When a (111)-oriented surface of Heusler ScNi2Sn (Sc termination above Ni and, on the other side, Ni termination above Sn) is calculated with DFT (r2SCAN), the surface energy averaged over both terminations is 1.60 J/m^2 and the mean tensile surface stress averaged over in-plane directions is 2.2 N/m.

When CsPa(PO4)2 in P-3, no. 147 is calculated with hybrid DFT (HSE06), the theoretical direct gap Eg^dir is 4.52 eV, the theoretical band gap with SOC is 4.35 eV and the theoretical direct gap Eg,dir with spin-orbit coupling included is 4.35 eV.

We ran BLYP on ErVO4 in I41/amd and found that its heat of formation is -3.21 eV per atom.

We ran r2SCAN+rVV10 on ordered FrI0.25Br0.75 in Cmmm, no. 65 and found that its minimum Fr–Br interatomic distance is 3.65 angstrom and its minimum Fr–I interatomic distance is 3.83 angstrom.